First-principles data

| Crystal | Space group | Method | Result |
|---|---|---|---|
| LiScS2 | P-6m2 | PBE | cell volume V 84.49 Å³; number of atoms in the cell 4 |
| K2WCl6 | Fm-3m | r²SCAN | cell volume V (Z = 4) 933.8 Å³ |
| La3Cu4P4O2 | I4/mmm | r²SCAN | cell volume V 439.4 Å³; number of atoms in the cell 26 |
| Si3As4 | I-42m | r²SCAN | cell volume V (Z = 2) 305.6 Å³ |